Simulation summary

tetragonal SrLaCrO4 [I4mm] was studied in r²SCAN+U, where its energy above the ground-state hull equals 0.0 meV atom⁻¹ and its theoretical density equals 6.11 g/cc.
orthorhombic CsBa2NpO5 [Immm] was studied in r²SCAN, where its energy above the ground-state hull equals 0.0 meV atom⁻¹, its cohesive energy E_c equals 5.56 eV/atom, its theoretical density equals 6.64 g/cc and its formation energy with SOC equals -2.980 eV/atom.
Within r²SCAN+U, triclinic Na4CuMo3O12 [P-1] is found to have an energy above the ground-state hull of 13 meV atom⁻¹ and a theoretical density of 3.73 g/cc.
Within r²SCAN, AgPdF6 [Cc] is found to have an energy above the ground-state hull of 0.0 meV atom⁻¹, a cohesive energy E_c of 2.94 eV/atom and a theoretical density of 5.19 g/cc.
Ba2MnIrO6 [Fm-3m] was studied in r²SCAN+U, where its energy above the ground-state hull equals 21 meV atom⁻¹, its theoretical density equals 7.55 g/cc and its formation energy with SOC equals -2.213 eV/atom.
orthorhombic manganese selenate [Pmn2_1] was studied in r²SCAN+U, where its energy above the ground-state hull equals 82 meV atom⁻¹ and its theoretical density equals 4.32 g/cc. In the lab, MnSeO4 (α, NiSO4 type, Cmcm) shows a density of 4.175 g/cm³ (X-ray density).
Within r²SCAN+rVV10, Na5InI6 [C2/m] is found to have an energy above the ground-state hull of 22 meV atom⁻¹, a cohesive energy E_c of 2.71 eV/atom, a theoretical density of 3.99 g/cc and a formation energy with SOC of -1.276 eV/atom.
monoclinic Cs3VO2(SO4)2 [P2/c] was studied in r²SCAN, where its energy above the ground-state hull equals 6 meV atom⁻¹, its cohesive energy E_c equals 4.63 eV/atom and its theoretical density equals 3.52 g/cc.
Within r²SCAN, rhombohedral Ba3La3Ti4NbO18 [R3m] is found to have an energy above the ground-state hull of 43 meV atom⁻¹, a cohesive energy E_c of 6.70 eV/atom and a theoretical density of 6.23 g/cc.
monoclinic V2O3(SeO4)2 [C2/c] was studied in r²SCAN, where its energy above the ground-state hull equals 28 meV atom⁻¹, its cohesive energy E_c equals 4.47 eV/atom and its theoretical density equals 3.70 g/cc.
Within r²SCAN+rVV10, monoclinic C14H8I2 [C2/c] is found to have an energy above the ground-state hull of 190 meV atom⁻¹, a cohesive energy E_c of 5.31 eV/atom, a theoretical density of 2.50 g/cc and a formation energy with SOC of 0.084 eV/atom.
tetragonal PdAlCr4S8 [I-4m2] was studied in r²SCAN, where its energy above the ground-state hull equals 15 meV atom⁻¹, its cohesive energy E_c equals 4.24 eV/atom and its theoretical density equals 3.99 g/cc.
Within r²SCAN, Eu2YTaO7 [Cmcm] is found to have an energy above the ground-state hull of 34 meV atom⁻¹, a cohesive energy E_c of 6.68 eV/atom, a theoretical density of 7.61 g/cc and a formation energy with SOC of -3.393 eV/atom.
rhombohedral FrGdTe2 [R-3m] was studied in r²SCAN+rVV10, where its energy above the ground-state hull equals 0.0 meV atom⁻¹, its theoretical density equals 6.53 g/cc and its formation energy with SOC equals -1.603 eV/atom.
rhombohedral TlSc3(BO3)4 [R32] was studied in r²SCAN, where its energy above the ground-state hull equals 21 meV atom⁻¹, its cohesive energy E_c equals 6.51 eV/atom, its theoretical density equals 4.42 g/cc and its formation energy with SOC equals -2.853 eV/atom.
orthorhombic CH3N5 [P2_12_12_1] was studied in r²SCAN+rVV10, where its energy above the ground-state hull equals 214 meV atom⁻¹, its cohesive energy E_c equals 4.28 eV/atom and its theoretical density equals 1.80 g/cc.
Within r²SCAN, monoclinic K2EuSi4O10F [P2_1/m] is found to have an energy above the ground-state hull of 0.0 meV atom⁻¹, a cohesive energy E_c of 5.90 eV/atom and a theoretical density of 3.19 g/cc.
Within r²SCAN, cubic LaCu4In [F-43m] is found to have an energy above the ground-state hull of 38 meV atom⁻¹, a cohesive energy E_c of 3.88 eV/atom and a theoretical density of 8.45 g/cc.
Within r²SCAN, rhombohedral Rb4Nd3ErO8 [R-3m] is found to have an energy above the ground-state hull of 11 meV atom⁻¹ and a theoretical density of 6.06 g/cc.
triclinic BaCa2ZnF8 [P-1] was studied in r²SCAN, where its energy above the ground-state hull equals 115 meV atom⁻¹, its cohesive energy E_c equals 4.94 eV/atom and its theoretical density equals 4.04 g/cc.
Within r²SCAN+rVV10, trigonal KBiGeTe3 [P3m1] is found to have an energy above the ground-state hull of 35 meV atom⁻¹, a cohesive energy E_c of 2.98 eV/atom, a theoretical density of 5.90 g/cc and a formation energy with SOC of -0.433 eV/atom.
In2NpI4Br2 [C2/m] was studied in r²SCAN+U, where its energy above the ground-state hull equals 144 meV atom⁻¹ and its theoretical density equals 4.83 g/cc.
monoclinic KMgAsSe3 [P2_1/m] was studied in r²SCAN+rVV10, where its energy above the ground-state hull equals 66 meV atom⁻¹, its cohesive energy E_c equals 3.22 eV/atom and its theoretical density equals 3.77 g/cc.
triclinic KHg2RuBr8 [P-1] was studied in r²SCAN+rVV10, where its energy above the ground-state hull equals 26 meV atom⁻¹, its cohesive energy E_c equals 2.46 eV/atom, its theoretical density equals 5.53 g/cc and its formation energy with SOC equals -0.713 eV/atom.
trigonal LaNiPuO6 [P-31c] was studied in r²SCAN+U, where its energy above the ground-state hull equals 43 meV atom⁻¹, its theoretical density equals 6.99 g/cc and its formation energy with SOC equals -2.684 eV/atom.
Within r²SCAN+U+rVV10, monoclinic manganese tungstate [C2/c] is found to have an energy above the ground-state hull of 69 meV atom⁻¹ and a theoretical density of 7.34 g/cc. Measurements on MnWO4 (huebnerite, P2/c) find a density of 7.15 g/cm³.
monoclinic Ba4AlNbO8 [P2_1/c] was studied in r²SCAN, where its energy above the ground-state hull equals 0.0 meV atom⁻¹, its cohesive energy E_c equals 6.07 eV/atom and its theoretical density equals 5.72 g/cc.
monoclinic RuC4O4I2 [C2/c] was studied in r²SCAN+rVV10, where its energy above the ground-state hull equals 133 meV atom⁻¹, its cohesive energy E_c equals 5.37 eV/atom, its theoretical density equals 3.26 g/cc and its formation energy with SOC equals -0.654 eV/atom.
Within r²SCAN, monoclinic silver lanthanum tungstate [C2/m] is found to have an energy above the ground-state hull of 0.0 meV atom⁻¹, a cohesive energy E_c of 6.25 eV/atom, a theoretical density of 7.43 g/cc and a formation energy with SOC of -2.453 eV/atom.
Within r²SCAN, rhombohedral Ce4HfO10 [R-3m] is found to have an energy above the ground-state hull of 38 meV atom⁻¹, a cohesive energy E_c of 7.07 eV/atom, a theoretical density of 7.74 g/cc and a formation energy with SOC of -3.699 eV/atom.
Within r²SCAN, orthorhombic Pr4O4Se3 [Amm2] (remark: 4f levels left out) is found to have an energy above the ground-state hull of 0.0 meV atom⁻¹ and a theoretical density of 6.32 g/cc. When Pr4O4Se3 (phase not stated) is measured, the density is 6.48 g/cm³ (X-ray density).
Within r²SCAN, orthorhombic ordered Ba0.5Sr0.5 [Cmmm] is found to have an energy above the ground-state hull of 2 meV atom⁻¹, a cohesive energy E_c of 1.93 eV/atom, an electronic density of states at the Fermi level N(E_F) of 0.67 per eV per atom and a theoretical density of 3.03 g/cc.